orthorhombic HfMnCoPt [Pmmm, no. 47] / BLYP / unit cell volume 62.04 Å³ / number of formula units Z 1
monoclinic K4GeO4 [P2_1/c, no. 14] / DFT-r2SCAN / unit cell volume (Z = 4) 664.9 Å³
cubic GeTe [Fm-3m] / DFT-PBEsol / unit cell volume (8 atoms) 204.5 Å³
HfSn2Se6 [R-3] / HSE06+D3 / unit cell volume (hexagonal axes) 722.6 Å³ / number of atoms in the cell 27